DFT results

Formula & Symmetry & Theory & Magnetic moment [μB per formula unit] \\
\hline
Br$_6$HgNi$_2$ & No. 162 & r2SCAN+U+rVV10 & 0.00 \\
hexagonal BaO$_3$Ti & No. 194 & r²SCAN & 0.00 \\
AlMn$_2$Ta & No. 225 & r²SCAN & 4.47 \\
F$_6$FeLiMg & No. 146 & r2SCAN+U & 0.00 \\